First-principles data

crystal	symmetry	functional	remark	result
Hg17Te2 (mercury telluride)	Pm	r2SCAN+rVV10	-	volume of the unit cell 506.5 Å³; number of formula units Z 1; volume per atom 26.66 Å³
Au7Al3 intermetallic	C2/m	DFT-PBEsol	-	volume of the unit cell 332.9 Å³; number of atoms in the cell 20
HfZrNb2O8 (hafnium zirconium niobium oxide)	P-4m2	SevenNet-l3i5 (machine-learned potential)	-	volume of the unit cell 136.5 Å³; number of formula units Z 1
CsHgBi intermetallic	P4/nmm	r2SCAN+rVV10	-	volume of the unit cell (6 atoms) 233.3 Å³
TiTaVSi6 (titanium tantalum vanadium silicide)	P2	DFT-PBEsol	-	volume of the unit cell (9 atoms) 122.6 Å³
CdZn3O4 (cadmium zinc oxide)	Amm2	SevenNet-0 (machine-learned potential)	-	volume of the unit cell 225.4 Å³; number of formula units Z 2
Nb3In	Pm-3n	DFT-r2SCAN	-	volume of the unit cell 149.7 Å³; number of atoms in the cell 8
MoCoNi intermetallic	I4mm	DFT-PBE	-	volume of the unit cell 74.36 Å³; number of atoms in the cell 6; volume per atom 12.39 Å³
LiBiPd2O4 (lithium bismuth palladium oxide)	P4/nmm	DFT-PBE	-	volume of the unit cell (Z = 2) 215.4 Å³; volume per atom 13.46 Å³
Sn2Cd4Se3Te3	P3m1	DFT-PBEsol	-	volume of the unit cell 406.7 Å³; number of formula units Z 1
fcc gold	-	MS2	-	volume of the unit cell 68.63 Å³; number of atoms in the cell 4; volume per atom 17.16 Å³
CeFeGe3 (cerium iron germanide)	Fmm2	DFT-PBEsol	-	volume of the unit cell (20 atoms) 352.5 Å³
BaCdAs2O7	P-1	DFT-r2SCAN	-	volume of the unit cell 322.3 Å³; number of atoms in the cell 22; volume per atom 14.65 Å³
niobium monophosphide (NbP)	I4_1md	DFT-PBE	-	volume of the unit cell 129.2 Å³; number of formula units Z 4
Sr5CaNb2O8 (strontium calcium niobium oxide)	I4/mmm	DFT-PBEsol	-	volume of the unit cell (32 atoms) 459.2 Å³
Li2TeI6	R-3	PET-MAD-S 1.6+D3(BJ) (machine-learned potential)	-	volume of the unit cell (hexagonal axes, Z = 3) 929.5 Å³; volume per atom 34.43 Å³
Mg3In2 intermetallic	P-3m1	DFT-PBEsol	-	volume of the unit cell (5 atoms) 124.4 Å³
AZTS (Ag2ZnSnS4)	P2	DFT-PBEsol	-	volume of the unit cell (Z = 2) 361.7 Å³
elemental tantalum (Ta)	Fm-3m	DFT (LDA)	-	volume of the unit cell (4 atoms) 70.93 Å³
K4ZrSe4 (potassium zirconium selenide)	P-43m	DFT-r2SCAN	-	volume of the unit cell 308.0 Å³; number of atoms in the cell 9
LiSbSe2	Cm	DFT-r2SCAN	-	volume of the unit cell (Z = 2) 195.4 Å³; volume per atom 24.43 Å³
zirconium(III) chloride (ZrCl3)	P6_3/m	r2SCAN+D4	-	volume of the unit cell 222.8 Å³; number of atoms in the cell 8
V3SnO8 (vanadium tin oxide)	Immm	MACE-MPA-0 (machine-learned potential)	-	volume of the unit cell 260.8 Å³; number of formula units Z 2
Hf2ZrCr2N5 (hafnium zirconium chromium nitride)	I4/mmm	DFT-PBE	-	volume of the unit cell 218.0 Å³; number of atoms in the cell 20
In2Ga3	Fdd2	DFT-r2SCAN	-	volume of the unit cell 871.2 Å³; number of atoms in the cell 40; volume per atom 21.78 Å³
CaCoF5 (calcium cobalt fluoride)	P2_1/c	r2SCAN+U	-	volume of the unit cell (Z = 4) 389.2 Å³; volume per atom 13.90 Å³
CuInGe	F-43m	PET-OMAD-S (machine-learned potential)	-	volume of the unit cell (Z = 4) 234.3 Å³
Ca3Zn3Cd intermetallic	Imm2	optB88-vdW	-	volume of the unit cell (Z = 2) 345.6 Å³
LaPd2Ge2 (lanthanum palladium germanide)	I4/mmm	PET-OMat-S (machine-learned potential)	-	volume of the unit cell (Z = 2) 198.6 Å³
MnUSe3	Cmcm	DFT-r2SCAN	-	volume of the unit cell 462.8 Å³; number of atoms in the cell 20; volume per atom 23.14 Å³
LaHf3 intermetallic	Cmmm	BEEF-vdW	-	volume of the unit cell (8 atoms) 199.6 Å³; volume per atom 24.95 Å³
C3NH5Br	P-1	PET-OMat-S+D3(BJ) (machine-learned potential)	doubtful: it relaxed to a cell whose proportions differ from the given one's by over 8%	volume of the unit cell 209.6 Å³; number of atoms in the cell 20